DFT results

Formula; Symmetry; Theory; Result
VTaC₂; P6̄m2; AM05; "unit-cell volume (4 atoms) 46.89 Å³; volume per atom 11.72 Å³"
Pb2CdSn3S6; C2/m; DFT-PBEsol; unit cell volume (24 atoms) 575.2 Å³
Sc₄C₂SbH₂; P6₃/mmc; DFT-r2SCAN; "unit cell volume 251.5 Å³; number of atoms in the cell 18"
chalcopyrite ZnGeSb₂; -; TM; unit cell volume (16 atoms) 445.5 Å³
SrCa₃S₄; R3̄m; DFT-r2SCAN; "cell volume (hexagonal axes) 580.4 Å³; number of atoms in the cell 24"
AgPt₂O₄; R3̄m; DFT-r2SCAN; "volume of the unit cell (hexagonal axes) 539.7 Å³; number of atoms in the cell 42; volume per atom 12.85 Å³"
InAl3P3Sb; Pmm2; PET-MAD-S 1.6 (machine-learned potential); "unit-cell volume 190.7 Å³; number of atoms in the cell 8; volume per atom 23.84 Å³"
ZnSc₂Se₄; I4̄2m; PET-OMAD-S (machine-learned potential); "unit cell volume (Z = 2) 380.5 Å³; volume per atom 27.18 Å³"
La₂Pt₈Cu₂AlGa₃; Pm; DFT-PBEsol; "volume of the conventional unit cell 272.3 Å³; number of atoms in the cell 16; volume per atom 17.02 Å³"
C14 HfAl2; P63/mmc; DFT-PBEsol; "unit cell volume 203.0 Å³; number of formula units Z 4; volume per atom 16.92 Å³"
Zr₅Sn₃; P6₃/mcm; HSEsol; volume of the conventional unit cell (16 atoms) 351.8 Å³
NbAg; Cmmm; DFT-PBE; "volume of the conventional unit cell 71.38 Å³; number of formula units Z 2"
face-centered cubic nickel; -; DFT-PBE; "conventional cell volume 43.54 Å³; number of atoms in the cell 4; volume per atom 10.89 Å³"
strontium telluride; P6₃/mmc; DFT-PBEsol; "unit cell volume 146.7 Å³; number of formula units Z 2"
Mn₃GaC; Pm3̄m; HISS; volume of the unit cell (Z = 1) 72.79 Å³
Ba₂AgAuO₄; C2/m; DFT-HSE06; "unit cell volume 285.2 Å³; number of formula units Z 2"
CdZnO₂; R3m; DFT-PBE; unit-cell volume (hexagonal axes, 12 atoms) 175.3 Å³
Sc2Nb2C3; C2/m; DFT-r2SCAN; "cell volume V 188.6 Å³; number of atoms in the cell 14"
GeIn2S2Te2; I-4m2; DFT-PBEsol; "unit cell volume 362.4 Å³; number of formula units Z 2; volume per atom 25.89 Å³"
BaPbO₂; P4/mmm; MACE-MPA-0 (machine-learned potential); cell volume (Z = 1) 80.20 Å³
Ni₃Ge; P6₃/mmc; DFT-r2SCAN; unit cell volume (8 atoms) 88.25 Å³
Ti₂SiO₆; Fdd2; DFT-r2SCAN; "unit-cell volume 812.2 Å³; number of atoms in the cell 72"
Pt₃AgO₆; Cmmm; MACE-MPA-0 (machine-learned potential); volume of the unit cell (Z = 2) 241.8 Å³
YbMg₂Sb₂; P3̄m1; DFT-PBEsol; "unit cell volume 137.2 Å³; number of atoms in the cell 5"